Calculated properties

According to r2SCAN with HSE06 band edges, erbium incorporated on the magnesium sublattice in MgTi2O2(PO4)2 (#14) (remark: further charges may be stable) has a number of unpaired non-4f electrons (q = +1) of 0.00 and a number of unpaired non-4f electrons (q = 0) of 1.
At the r2SCAN with HSE06 band edges level, interstitial Dy in Dy2OS2 (P21/c) (remark: further charges may be stable) shows a number of unpaired non-4f electrons (q = +3) of 0.00 and a number of unpaired non-4f electrons (q = +2) of 1.